Computed values

## Al₂B₂GaP₅ [R3m]
r2SCAN results
unit cell volume (hexagonal axes): 504.9 Å³
number of formula units Z: 3

## AsIn₂P [R3m]
PBE results
unit cell volume (hexagonal axes): 336.1 Å³
number of formula units Z: 3

## La-Rh-Cd compound La₂Rh₃Cd [R-3m]
PBEsol results
unit cell volume (hexagonal axes, Z = 3): 350.2 Å³
volume per atom: 19.46 Å³

## C₂N₂TaZr₃ [R-3m]
PBEsol results
unit cell volume (hexagonal axes, Z = 3): 283.2 Å³

## CdZnTe2 [I-42d]
PBE results
remark: doubtful: the cell may not be fully relaxed
unit cell volume: 524.6 Å³
number of formula units Z: 4
volume per atom: 32.79 Å³

## Mo-Rh compound MoRh [P4/mmm]
PBEsol results
unit cell volume: 28.54 Å³
number of atoms in the cell: 2

## Na3AuBr4 [I4/mmm]
PET-OMAD-S (machine-learned potential) results
unit cell volume (16 atoms): 398.5 Å³

## ordered IrNiCuAl₀.₅Ga₂.₅ [I4mm]
PBEsol results
unit cell volume (24 atoms): 309.7 Å³

## AsCuSbSn [R3m]
r2SCAN results
unit cell volume (hexagonal axes, 12 atoms): 317.0 Å³

## Al3B2As5 [I-4m2]
PET-MAD-S 1.6 (machine-learned potential) results
unit cell volume: 379.6 Å³
number of formula units Z: 2

## CaH₂S₂ [P-3m1]
rVV10 results
unit cell volume (5 atoms): 95.62 Å³

## ZrW₂O₈ (zirconium tungsten oxide) [C2/c]
r2SCAN results
unit cell volume: 569.8 Å³
number of formula units Z: 4